Task: estimate the HSE06+D3 result for O in P4₂/mnm, tetragonal (at 3 gigapascals) (remark: doubtful: two programs disagree under rVV10).
Answer: lattice constant a 4.182 Å, mean distance to the nearest neighbour 1.207 Å, shortest distance from O to its first shell of neighbours 1.207 Å, longest distance from O to its first shell of neighbours 1.207 Å and change in volume -25.46 %

Q: What does r2SCAN meta-GGA give for GaAlN2 in P4/mmm (at 12 GPa)?
A: The lattice constant a is 2.884 Å, the lattice constant c is 4.082 Å, the density is 6.100 g/cm³, the mean distance to the nearest neighbour is 2.039 Å, the shortest distance from N to its first shell of neighbours is 2.039 Å and the longest distance from N to its first shell of neighbours is 2.041 Å.